First-principles data

[r2SCAN] VRh6Zn [P4/mmm]: net magnetization = 0.00 μ_B/atom